Simulation summary

formula & space group & functional & result \\
\hline
RbLiBrCl & Cmcm & r2SCAN+rVV10 & me* (DOS) 0.40 m_e; effective density of states at the conduction band edge at 300 K 6.3e+18 cm⁻³; E_CB2 − E_CB1 1.47 eV; effective mass of a hole (m*h) 2.2 m_e; density-of-states mass md* for holes 2.2 m_e; NV (300 K) 8.4e+19 cm⁻³ \\
Y₃LiSiS₇ & P6₃ & r²SCAN & me* (DOS) 1.3 m_e; effective density of states at the conduction band edge at 300 K 3.7e+19 cm⁻³; E_CB2 − E_CB1 0.35 eV; effective mass of a hole (m*h) 2.4 m_e; density-of-states mass md* for holes 4.0 m_e; NV (300 K) 2e+20 cm⁻³ \\
TaCs₂SBr₅ & I4mm & r2SCAN+rVV10 & me* (DOS) 2.3 m_e; effective density of states at the conduction band edge at 300 K 9e+19 cm⁻³; E_CB2 − E_CB1 0.70 eV; effective mass of a hole (m*h) 1.9 m_e; density-of-states mass md* for holes 4.4 m_e; NV (300 K) 2.3e+20 cm⁻³ \\
Ba2PdPoO6 & Fm-3m & r²SCAN & me* (DOS) 3.0 m_e; effective density of states at the conduction band edge at 300 K 1.3e+20 cm⁻³; E_CB2 − E_CB1 0.00 eV; effective mass of a hole (m*h) 0.076 m_e; density-of-states mass md* for holes 0.27 m_e; NV (300 K) 3.5e+18 cm⁻³ \\
cubic perovskite cesium cadmium tribromide & Pm-3m & r2SCAN+rVV10 & me* (DOS) 0.19 m_e; effective density of states at the conduction band edge at 300 K 2.1e+18 cm⁻³; E_CB2 − E_CB1 4.14 eV; effective mass of a hole (m*h) 1.2 m_e; density-of-states mass md* for holes 6.3 m_e; NV (300 K) 4e+20 cm⁻³ \\
CsNa2VSe4 & I-42m & r2SCAN+rVV10 & me* (DOS) 1.2 m_e; effective density of states at the conduction band edge at 300 K 3.2e+19 cm⁻³; E_CB2 − E_CB1 0.18 eV; effective mass of a hole (m*h) 1.8 m_e; density-of-states mass md* for holes 2.9 m_e; NV (300 K) 1.3e+20 cm⁻³ \\
YPbRbO₃ & P2₁/m & r2SCAN+rVV10 & me* (DOS) 1.9 m_e; effective density of states at the conduction band edge at 300 K 6.8e+19 cm⁻³; E_CB2 − E_CB1 0.04 eV; effective mass of a hole (m*h) 2.7 m_e; density-of-states mass md* for holes 4.5 m_e; NV (300 K) 2.4e+20 cm⁻³ \\
InCoAgF₆ & P-31c & r2SCAN+U & me* (DOS) 0.34 m_e; effective density of states at the conduction band edge at 300 K 5e+18 cm⁻³; energy separation to the next conduction band of the same spin 1.16 eV; energy of the opposite-spin conduction band minimum above the CBM 0.07 eV; effective mass of a hole (m*h) 7.1 m_e; density-of-states mass md* for holes 14 m_e \\
C₆H₁₂Cl₂CuN₄O₄ & P2₁/c & r2SCAN+rVV10 & me* (DOS) 19 m_e; effective density of states at the conduction band edge at 300 K 2e+21 cm⁻³; energy separation to the next conduction band of the same spin 0.00 eV; energy of the opposite-spin conduction band minimum above the CBM 2.31 eV; effective mass of a hole (m*h) 18 m_e; density-of-states mass md* for holes 13 m_e \\
TaCs₂SeCl₅ & I4mm & r2SCAN+rVV10 & me* (DOS) 3.0 m_e; effective density of states at the conduction band edge at 300 K 1.3e+20 cm⁻³; E_CB2 − E_CB1 0.48 eV; effective mass of a hole (m*h) 1.8 m_e; density-of-states mass md* for holes 2.8 m_e; NV (300 K) 1.2e+20 cm⁻³ \\
KPN2 & I-42d & r²SCAN & me* (DOS) 1.3 m_e; effective density of states at the conduction band edge at 300 K 3.8e+19 cm⁻³; E_CB2 − E_CB1 0.46 eV; effective mass of a hole (m*h) 1.1 m_e; density-of-states mass md* for holes 1.7 m_e; NV (300 K) 5.6e+19 cm⁻³ \\
NH₄C₂HO₄ & P2₁/c & r2SCAN+rVV10 & me* (DOS) 2.9 m_e; effective density of states at the conduction band edge at 300 K 1.2e+20 cm⁻³; E_CB2 − E_CB1 0.00 eV; effective mass of a hole (m*h) 2.9 m_e; density-of-states mass md* for holes 6.0 m_e; NV (300 K) 3.7e+20 cm⁻³ \\